crystal	space group	system	theory	Ead of O using r²SCAN [eV]	Ead of C using r²SCAN [eV]	r2SCAN-calculated ΔΔE_ads(C − O) [eV]
Ir₂La₂Si	C2/c, monoclinic	(11-1)-oriented surface	r²SCAN	-2.57	1.94	4.511